Simulation summary

At the r2SCAN+rVV10 with HSE06 band edges level, Al on Zn's site in wurtzite ZnTe (P63mc) (in the growth that favours it most) shows a formation energy with the Fermi level at midgap of 0.40 eV.